Simulation summary

## InLaTe₂ (No. 38)
r²SCAN+rVV10 results
vibrational entropy at 50 K: 33.6 J/(mol K)
vibrational entropy at 100 K: 83.2 J/(mol K)
vibrational entropy at 200 K: 146.4 J/(mol K)
vibrational entropy at 298 K: 185.2 J/(mol K)
vibrational entropy at 600 K: 254.0 J/(mol K)
vibrational entropy at 1000 K: 304.8 J/(mol K)

## Sr2Pd6GaGe (C2/m)
r2SCAN results
hull distance: 64 meV per atom
cohesive energy (E_coh): 4.13 eV atom⁻¹
DOS at the Fermi level: 0.31 per eV per atom
γ_bare: 7.3 mJ/(mol K²)
density: 7.64 g/cm3

## MnCuP4 (P2/m)
PBEsol+DMFT results
Sommerfeld coefficient: 5.622 mJ/(mol K²)

## Li2UPu3S6 (C2/m)
r2SCAN results
hull distance: 43 meV per atom
cohesive energy (E_coh): 4.93 eV atom⁻¹
DOS at the Fermi level: 0.32 per eV per atom
γ_bare: 8.9 mJ/(mol K²)
density: 7.36 g/cm3
formation enthalpy with spin-orbit coupling: -1.897 eV atom⁻¹

## Co₂O₅P (No. 141)
r²SCAN+U results
heat capacity at constant volume (50 K): 17.6 J/(mol K)
heat capacity at constant volume (100 K): 56.0 J/(mol K)
heat capacity at constant volume (200 K): 110.4 J/(mol K)
heat capacity at constant volume (298 K): 140.0 J/(mol K)
heat capacity at constant volume (600 K): 177.6 J/(mol K)
heat capacity at constant volume (1000 K): 190.4 J/(mol K)

## AgCaP (No. 62)
r2SCAN results
heat capacity at constant volume (50 K): 23.1 J/(mol K)
heat capacity at constant volume (100 K): 47.4 J/(mol K)
heat capacity at constant volume (200 K): 65.4 J/(mol K)
heat capacity at constant volume (298 K): 70.2 J/(mol K)
heat capacity at constant volume (600 K): 73.8 J/(mol K)
heat capacity at constant volume (1000 K): 74.4 J/(mol K)

## NbTiZn (No. 12)
r2SCAN results
hull distance: 74 meV per atom
cohesive energy (E_coh): 4.30 eV atom⁻¹
DOS at the Fermi level: 0.64 per eV per atom
γ_bare: 4.50 mJ/(mol K²)
density: 6.96 g/cm3

## chromium diboride (CrB₂) (No. 166), (112̄0) face, 7.2 Å film
PBEsol+DMFT results
Sommerfeld coefficient: 7.707 mJ/(mol K²)

## titanium monosulfide (TiS) (No. 194)
r2SCAN results
vibrational entropy at 50 K: 1.4 J/(mol K)
vibrational entropy at 100 K: 9.0 J/(mol K)
vibrational entropy at 200 K: 28.8 J/(mol K)
vibrational entropy at 298 K: 45.0 J/(mol K)
vibrational entropy at 600 K: 77.4 J/(mol K)
vibrational entropy at 1000 K: 102.4 J/(mol K)
experimental value: standard entropy = 56.48 J/(mol K) (298 K)

## CsRbS₃V (No. 12)
r²SCAN+rVV10 results
heat capacity at constant volume (50 K): 62.4 J/(mol K)
heat capacity at constant volume (100 K): 97.2 J/(mol K)
heat capacity at constant volume (200 K): 124.8 J/(mol K)
heat capacity at constant volume (298 K): 136.2 J/(mol K)
heat capacity at constant volume (600 K): 145.8 J/(mol K)
heat capacity at constant volume (1000 K): 148.2 J/(mol K)

## VCr3 (Fm-3m)
r2SCAN results
linear CTE α_avg (300 K): 6.180 10⁻⁶/K
Grüneisen parameter at room temperature: 1.552
heat capacity at constant pressure (300 K): 89.20 J/(mol K)
entropy at 298.15 K: 86.72 J/(mol K)

## V3Pd (Cmmm)
r2SCAN results
hull distance: 46 meV per atom
cohesive energy (E_coh): 4.65 eV atom⁻¹
DOS at the Fermi level: 0.87 per eV per atom
γ_bare: 8.24 mJ/(mol K²)
density: 7.81 g/cm3